First-principles data

Compound	Space group	Case	Functional	Remark	Result
orthorhombic BaPdS2(110) covered by hexagonal WS2(0001)	-	-	r²SCAN+rVV10 with HSE06 band edges	-	VBM of the film relative to the substrate -0.72 eV; CBM of the film relative to the substrate -0.42 eV
(210) B4O12Si3 surface	F-43c	-	r²SCAN+rVV10	may be polar	surface energy σ 1.4 J/m2
FeRu3Zr4	P4/mmm	-	r2SCAN meta-GGA	-	mean-field ordering temperature 624 K; Weiss temperature θW 622 K
H3NO6Sr2	P-62m	S replacing O (S_O), 3f (0.81, 0, 0), μi fixed by equilibrium with the decomposition products	r²SCAN with HSE06 band edges	further charges may be stable	defect formation energy at mid-gap 8.61 eV
AgCrS4Ti	P2/m	-	r2SCAN meta-GGA	-	Vzz(Cr) 1.03 ×10²¹ V/m²; quadrupole asymmetry parameter for chromium 0.31; abs(CQ) for Cr 3.73 MHz; maximum chromium nuclear quadrupole resonance (NQR) frequency 1.90 MHz; Vzz(Ti) 1.15 ×10²¹ V/m²; quadrupole asymmetry parameter for titanium 0.91
BTO	C2/c	-	r2SCAN meta-GGA	-	n(Ba 5p) per atom summed over filled states 6.0; band center ε_5p − E_VBM of occupied Ba states -10.03 eV; n(Ti 3d) per atom summed over filled states 2.1; band center ε_3d − E_VBM of occupied Ti states -2.08 eV; n(O 2p) per atom summed over filled states 5.0; band center ε_2p − E_VBM of occupied O states -1.44 eV
Hf(AsO4)F	C2/m	-	r2SCAN meta-GGA	-	hole Fröhlich parameter αh 8.59; average LO phonon energy 64 meV
SrIr2Zn9	I41/amd	-	r2SCAN meta-GGA	-	interband contribution to ε2 at 3 eV 12; interband contribution to ε2 at 5 eV 5.4